Computed values

1. Mg2HgZnSb4 [Pc]: DFT-r2SCAN conventional cell volume 443.4 Å³, number of formula units Z 2
2. intermetallic Au3Ag4Cu2Sn3 [P3m1]: DFT-HSE06 conventional cell volume 226.2 Å³, number of atoms in the cell 12, volume per atom 18.85 Å³
3. ytterbium tin oxide Yb3SnO [Pm-3m]: DFT-PBE conventional cell volume 110.6 Å³, number of formula units Z 1, volume per atom 22.12 Å³
4. BaTeI [Immm]: rev-vdW-DF2 conventional cell volume 526.1 Å³, number of atoms in the cell 12, volume per atom 43.84 Å³